Ce₈C₃O₄N (R3̄m) / r2SCAN meta-GGA / total magnetic moment per formula unit 0.00 μB
Au₂V (Immm) / HSE06 hybrid DFT (remark: not the ground state; doubtful: it relaxed to a cell whose proportions differ from the given one's by over 8%) / net magnetic moment 2.75 μB/formula unit
Mn₂CoBiO₆ (P2₁/c) / r2SCAN+U+rVV10 (remark: the magnetic order is undecided) / net magnetisation 0.00 μB per formula unit
FeNi (Pm3̄m) / DFT-LDA / total spin moment 3.28 μB/formula unit
Lu2IrH3I2 (Cm) / r2SCAN+D3 / magnetic moment 0.00 μB per formula unit
Cr₂Si (I4/mmm) / r2SCAN meta-GGA / magnetic moment per formula unit 0.00 μB
MoAcO₃ (Imma) / r2SCAN+U / total spin moment 0.00 μB/formula unit
NiCoBi₂O₆ (P4mm) / DFT (PBE) (remark: another spin order may be lower) / total magnetic moment 1.52 μB/formula unit
TcAgF₅ (C2/c) / r2SCAN meta-GGA / magnetic moment per formula unit 0.00 μB
Tl₃RbBr₄ (Pm3̄m) / r2SCAN meta-GGA / magnetic moment 0.00 μB/formula unit
Cu2MnSnTeSe3 (Cm) / DFT (PBEsol) (remark: other calculations of this phase find no net moment) / magnetic moment 4.63 μB per formula unit
Mo₂C (P3̄1m) / r2SCAN meta-GGA / total spin moment 0.00 μB per formula unit
Ni2SnO4 (Fd-3m) / r2SCAN0 (remark: other calculations of this phase find no net moment) / net magnetisation 4.00 μB per formula unit
CuNpSbO (P4/nmm) / r2SCAN meta-GGA (remark: another spin order may be lower) / total spin moment 3.36 μB per formula unit
ScMg₂CuSe₄ (Cm) / r2SCAN meta-GGA / total spin moment 0.00 μB/formula unit
Pt₂RhFeMn₂ (P4/nmm) / r2SCAN meta-GGA (remark: the magnetic order is undecided) / total spin moment 0.00 μB/formula unit
ZrRuSb (F-43m) / r2SCAN meta-GGA / net magnetisation 0.00 μB per formula unit
Mn₂SrB₂O₇ (R32) / PBE+U (remark: another spin order may be lower) / net magnetic moment 8.00 μB/formula unit
MnLa₂BaS₅ (I4/mcm) / r2SCAN meta-GGA / total spin moment 0.00 μB/formula unit
CuGd₂BaO₅ (Pnma) / r2SCAN0 (remark: in its own antiferromagnetic order) / net magnetic moment 0.00 μB/formula unit
Cu₃Cs₄O₄ (I4/mmm) / r2SCAN+rVV10 / total magnetic moment 0.00 μB/formula unit
Cr₃La₃O₈ (Pmmm) / r2SCAN meta-GGA / net moment per formula unit 0.00 μB
Na3P (P63/mmc) / HSE06+D3 / net magnetic moment 0.00 μB per formula unit
Fe₄NiTe₄ (I4/m) / r2SCAN meta-GGA / total spin moment 0.00 μB per formula unit
Pb₆S₅ (C2/m) / r2SCAN+rVV10 / net moment per formula unit 0.00 μB
CaLaGe3 (Cmcm) / r2SCAN meta-GGA / net magnetisation 0.00 μB per formula unit
Cr₃SbF₁₂ (Im3̄m) / r2SCAN meta-GGA (remark: another spin order may be lower) / net moment m per formula unit 2.99 Bohr magnetons
Pt₉FeMo₂ (P4/mmm) / BLYP (remark: doubtful; another spin order may be lower) / magnetic moment 1.85 μB per formula unit
Mo₃GaTe₃ (P6₃/m) / r2SCAN+rVV10 / net moment 0.00 μB/formula unit
FeCaSb₂ (P4/nmm) / DFT-LDA / magnetic moment 0.00 μB per formula unit
VMoTe₄ (P6̄m2) / rMS-RPBEl / magnetic moment per formula unit 0.99 μB
Mn2Co4GeSb (R-3m) / DFT-LDA (remark: another spin order may be lower) / net moment 10.34 μB/formula unit